First-principles data

[r2SCAN] cubic ZrN, dilute Ga solute (remark: it replaces Zr): solution energy referenced to the solute chemical potential at saturation = 1.92 eV, relaxation volume ΔV_rel = -3.1 Å³ per solute atom
[r2SCAN with HSE06 band edges] MgZn3Se4 (P-43m), Zn on Se's site, in the growth that favours it most: defect formation energy of the +2 charge state for E_F at the valence band edge = -0.13 eV, defect formation energy of the +1 charge state for E_F at the valence band edge = 1.32 eV, defect formation energy of the 0 charge state for E_F at the valence band edge = 2.99 eV, defect formation energy of the -1 charge state for E_F at the valence band edge = 5.28 eV, defect formation energy of the -2 charge state for E_F at the valence band edge = 8.20 eV
[r2SCAN] Sc8Ru2Sn (Imm2, #44): 450 nm reflectance = 50 %, 550 nm reflectance = 49 %, 633 nm reflectance = 49 %, 650 nm reflectance = 49 %
[r2SCAN] RhPd6Pt (P4/mmm): average Bader volume of Rh = 14.8 Å³, average Bader volume of Pd = 14.6 Å³, average Bader volume of Pt = 17.0 Å³
[HSE06] C6H4N6O8Pb3 (C2/c, #15): calculated direct band gap = 4.68 eV, calculated energy gap including spin-orbit interaction = 4.41 eV, calculated smallest same-k valence-to-conduction gap with SOC = 4.41 eV
[r2SCAN] Hf3SiC (Cmcm, #63): C44 = 112 GPa, C55 = 132 GPa, C66 = 148 GPa
[r2SCAN] amorphous Si0.77B0.23O0.809N0.717 (remark: a learned potential made the glass): DC dielectric constant = 5.57
[r2SCAN+rVV10] cubic Fe(111)/hexagonal MoTe2(0001) (remark: this method failed a lab check: work of separation): ideal work of separation (W_sep) = 1.21 J/m^2
[HSE06] NaBaZnBi (F-43m, #216): calculated smallest direct gap = 0.962 eV
[r2SCAN] Sc2Ru5AlB2 (P4/mbm, #127): distance between the nearest ruthenium and boron atoms = 2.18 angstrom, distance between the nearest ruthenium and aluminum atoms = 2.59 angstrom, distance between the nearest scandium and boron atoms = 2.62 angstrom
[r2SCAN+rVV10] Rb2CeAcTe4 (P2/m): energy above the hull (EAH) = 4 meV per atom, cohesive energy = 4.19 eV/atom, density = 5.26 g cm⁻³, SOC-corrected formation energy = -1.702 eV/atom
[r2SCAN+rVV10] C12H24B2F8GdNa5O21 (R32, #155): effective valence band density of states (300 K) = 1.6e+21 cm^-3, VB1–VB2 splitting in the spin channel of the VBM = 0.00 eV, splitting between the highest spin-up and highest spin-down valence states = 0.00 eV
[r2SCAN] RbLuBeS3 (Cmcm, #63): volume = 23.8 A^3/atom
[HSE06] amorphous La20Al20O60, zirconium-for-aluminum substitution (Zr_Al) (remark: this method failed its lab check; a learned potential made the glass): site-to-site standard deviation of the ε(+1/0) transition level relative to the valence band maximum = 0.30 eV, site-to-site standard deviation of the ε(0/-1) transition level relative to the valence band maximum = 0.15 eV
[r2SCAN] LaCoGe2 (Cmcm, #63): volume dependence of the magnetic moment, ∂ln m/∂ln V = 3.17, bulk modulus = 92.8 GPa
[r2SCAN] Ba2AgAl4Si3 (P-4m2, #115): reflectance dip wavelength = 600 nm, reflectance at the dip = 53 %
[r2SCAN] Ca3Ac2PuN6 (C2/m, #12): effective mass of electrons along the crystallographic b axis = 3.4 mₑ, m_e*[100] = 6.7 mₑ
[r2SCAN] Hf3Pd7 (C2/m, #12): number of 5d electrons per hafnium atom in filled states = 2.8, centroid of the occupied Hf 5d PDOS (E_F = 0) = -3.52 eV, number of 4d electrons per palladium atom in filled states = 9.2, centroid of the occupied Pd 4d PDOS (E_F = 0) = -3.97 eV
[rVV10] TaV2S5Se (P3m1, #156): C13 = 13.19 GPa, C33 = 49.15 GPa, C44 = 10.89 GPa, maximum spin magnetic moment on a single atom = 0.837 μB, polycrystalline Poisson's ratio ν (Hill average) = 0.266
[r2SCAN+U] Cu2CoScO5 (C2/m, #12): calculated direct band gap = 0.45 eV
[HSE06] TaCo3 (P63/mmc): density of states within about 0.2 eV of the Fermi energy = 0.502 states/eV per atom
[r2SCAN] Sc2Co2Ge2C (C2/m, #12): distance between the nearest cobalt and carbon atoms = 1.74 angstrom, distance between the nearest cobalt and germanium atoms = 2.31 angstrom, distance between the nearest scandium and carbon atoms = 2.43 angstrom
[PBEsol] MnZnSnSe4 (Imma, #74), neutral vacancy on the zinc sublattice (V_Zn), 28-site supercell, all Δμ = 0 relative to the elemental phases: defect formation enthalpy ΔH_f = 0.57 eV
[r2SCAN] Sc2RuAu (P4/mmm): total DOS at the Fermi energy calculated with SOC = 0.53 per eV per atom
[r2SCAN] HfV6Sn4 (R-3m, #166): magnitude of e²qQ/h at the V site = 6.94 MHz, highest ν_NQR(V) = 1.48 MHz
[r2SCAN] Pr2GeO4(CN2) (P-1): formation enthalpy = -2.15 eV/atom
[r2SCAN+rVV10] Bi2Sb6Te9 (R-3m, #166), random alloy: ΔH_mix = 1.0 meV per atom, alloy interaction parameter = 0.011 eV per shared site, density = 6.76 g cm⁻³, departure of the cell volume from Vegard's law (positive if larger) = 0.2 %
[r2SCAN] Mn2P (Pnma): average Bader volume of Mn = 10.3 Å³, average Bader volume of P = 15.3 Å³
[r2SCAN50] GeS2 (P42/nmc), at 4 GPa: calculated smallest direct gap = 5.260 eV
[r2SCAN] Mn3Ni5 (Cmmm, #65): volume = 11.5 A^3/atom
[r2SCAN+rVV10] Ba2ZnTe2F2 (P-4m2, #115): energy above the hull (EAH) = 2 meV per atom, cohesive energy = 4.42 eV/atom, density = 5.72 g cm⁻³, SOC-corrected formation energy = -2.575 eV/atom
[r2SCAN] LaHfB4 (P6/mmm, #191): ε_2 at 0.5 eV excluding the intraband (Drude) term = 16, ε_2 at 0.75 eV excluding the intraband (Drude) term = 18, ε_2 at 1 eV excluding the intraband (Drude) term = 15, ε_2 at 1.25 eV excluding the intraband (Drude) term = 15, ε_2 at 1.5 eV excluding the intraband (Drude) term = 12, ε_2 at 2 eV excluding the intraband (Drude) term = 20